Simulation summary

We ran r2SCAN+rVV10 on InLi4NaO4 in Pmmn and found that its conventional cell volume (Z = 2) is 233.0 Å³ and its volume per atom is 11.65 Å³.
When C12H6Se6 in C2/c is calculated with r2SCAN+D4, the cell volume (Z = 4) is 1466 Å³.